Within DFT-r2SCAN, Hf2InC MAX phase in P63/mmc is found to have a cell volume (Z = 2) of 140.5 Å³. Zn₃PdTi₂ in Cmmm was studied in DFT-r2SCAN, where its cell volume (Z = 4) equals 357.6 Å³. LaC₃OI in P3̄m1 was studied in r²SCAN+rVV10, where its cell volume (12 atoms) equals 224.6 Å³ and its volume per atom equals 18.72 Å³. Within DFT-r2SCAN, NiMoSi₂ in P4/nmm is found to have a cell volume (8 atoms) of 103.4 Å³. Within DFT-r2SCAN, Na₇K₅O₆ in P1 is found to have a cell volume of 316.4 Å³, a number of atoms in the cell of 18 and a volume per atom of 17.58 Å³. ilmenite CdTiO3 in R-3 was studied in PET-MAD-S 1.6 (machine-learned potential), where its cell volume (hexagonal axes, Z = 6) equals 353.7 Å³. Within DFT-r2SCAN, RhCaLiH₆ in F4̄3m is found to have a cell volume of 339.8 Å³ and a number of formula units Z of 4. Sr₅N₂Se₂ in C2/m was studied in SG4, where its cell volume (Z = 2) equals 463.9 Å³. Within BEEF-vdW, TaZrVN3 in P-6 is found to have a cell volume of 67.52 Å³, a number of formula units Z of 1 and a volume per atom of 11.25 Å³. Within DFT-r2SCAN, Sc₃MnSe₆ in R3̄ is found to have a cell volume (hexagonal axes, 60 atoms) of 1436 Å³. Within DFT-r2SCAN, CuHg2BS4 in I-4 is found to have a cell volume of 307.6 Å³, a number of atoms in the cell of 16 and a volume per atom of 19.23 Å³. Within DFT-r2SCAN, Ga₂Au₂Sr in P4/nmm is found to have a cell volume (10 atoms) of 213.7 Å³ and a volume per atom of 21.37 Å³. ZnPt₃Sc₄ in P4/mmm was studied in SG4, where its cell volume (Z = 1) equals 139.7 Å³. CI₃F₃Si in C2/m was studied in SevenNet-l3i5+D3(BJ) (machine-learned potential) (remark: doubtful: it relaxed to a cell whose proportions differ from the given one's by over 8%), where its cell volume equals 891.2 Å³ and its number of atoms in the cell equals 32. SnMg₃O in Pm3̄m was studied in DFT (LDA), where its cell volume equals 79.00 Å³ and its number of formula units Z equals 1. LiMg2Mn3O8 in R3m was studied in DFT-PBEsol, where its cell volume (hexagonal axes) equals 412.2 Å³ and its number of formula units Z equals 3. Within r²SCAN+rVV10, ZrTi4Se10 in P-3m1 is found to have a cell volume of 340.8 Å³ and a number of formula units Z of 1. Within DFT-PBEsol, Rh₂NdSi₂ in I4/mmm is found to have a cell volume of 166.1 Å³ and a number of formula units Z of 2. Within DFT-r2SCAN, Sc₆As₅Se in C2/m is found to have a cell volume of 491.5 Å³, a number of atoms in the cell of 24 and a volume per atom of 20.48 Å³. Within DFT-PBEsol, SnIn₅ in R32 is found to have a cell volume (hexagonal axes) of 465.1 Å³ and a number of atoms in the cell of 18. Within DFT-PBEsol, SnGe in F4̄3m is found to have a cell volume of 228.5 Å³ and a number of formula units Z of 4. Al₂YLaO₆ in P4/mmm was studied in DFT-PBE, where its cell volume (Z = 1) equals 106.5 Å³. Within DFT-r2SCAN, Mg2O in P-3m1 is found to have a cell volume (78 atoms) of 1044 Å³ and a volume per atom of 13.38 Å³. Ruddlesden–Popper Zr₂Ba₃O₇ was studied in DFT-PBE, where its cell volume equals 392.1 Å³ and its number of formula units Z equals 2.